crystal	space group	method	result
KNaAg2Zn2Si2O8	P1	r2SCAN	cell volume 211.4 Å³; number of formula units Z 1; volume per atom 13.21 Å³
TiMoTe4	Pmmn	LDA	unit cell volume (Z = 2) 301.8 Å³
Heusler Rh2MnSn	-	PBE	cell volume 248.0 Å³; number of formula units Z 4
CsGaPH	P3m1	HSE06	unit cell volume (4 atoms) 92.60 Å³